Calculations on interstitial Cu in ZrF4 (space group P21/c) (in the growth that favours it most) with r²SCAN with HSE06 band edges (remark: further charges may be stable) yield a defect formation energy ΔH_D,q (q = +3, E_F = E_V) of -7.98 eV, a defect formation energy ΔH_D,q (q = +2, E_F = E_V) of -7.20 eV, a defect formation energy ΔH_D,q (q = +1, E_F = E_V) of -2.98 eV, a defect formation energy ΔH_D,q (q = 0, E_F = E_V) of 3.49 eV and a defect formation energy ΔH_D,q (q = -1, E_F = E_V) of 11.52 eV. With r²SCAN with HSE06 band edges, we obtain for Mg_Al in Al5Bi3O12 (space group Ia-3d, cubic) (Wyckoff position 16a at (0, 0, 0), chemical potentials most favourable to the defect) (remark: further charges may be stable) a defect formation energy ΔH_D,q (q = -1, E_F = E_V) of 1.39 eV. With r²SCAN with HSE06 band edges, we obtain for Cl_O in aluminum orthovanadate (space group P-1, triclinic) (2i site, fractional coordinates 0.48, 0.38, 0.29, growth regime where this defect forms most readily) (remark: further charges may be stable) a defect formation energy ΔH_D,q (q = +1, E_F = E_V) of -1.21 eV and a defect formation energy ΔH_D,q (q = 0, E_F = E_V) of 1.84 eV. Calculations on v_Te in ordered AgIn0.5Ga0.5TeSe (space group C2, monoclinic) (in the growth regime where the defect forms most readily) with r²SCAN+rVV10 with HSE06 band edges (remark: further charges may be stable) yield a defect formation energy ΔH_D,q (q = +2, E_F = E_V) of 1.35 eV, a defect formation energy ΔH_D,q (q = +1, E_F = E_V) of 2.15 eV and a defect formation energy ΔH_D,q (q = 0, E_F = E_V) of 1.89 eV.